Calculated properties

| Crystal | Symmetry | Case | Theory | Result |
|---|---|---|---|---|
| NbVMoO6 | C2/c, monoclinic | - | r2SCAN+U | magnetisation 0.47 T |
| GaCrMoO6 | P42nm, tetragonal | evaluated at temperature T = 600 K | r2SCAN+U | cubic forces at classical thermal displacements percent of harmonic 20; four phonon percent of heat carrying phonons scattering 11; tunnelling percent of conductivity 22 |